PbIBr (space group Pmn21, orthorhombic)
functional: rev-vdW-DF2
calculated density: 6.16 g/cm³
energy above the convex hull of competing phases: 41 meV atom⁻¹

VCl3 (space group Pmmn, orthorhombic)
functional: r2SCAN+rVV10
calculated density: 2.79 g/cm³
crystal binding energy relative to isolated atoms: 3.87 eV atom⁻¹
lab value: VCl3 (R-3): density 2.87 g/cm³ (X-ray density), cohesive energy 3.76 eV per atom (heats of formation)